First-principles data

We ran r2SCAN+rVV10 on Po1 Se3 Si2 [Cm] and found that its valence-band separation Ev1 − Ev2 is 0.68 eV.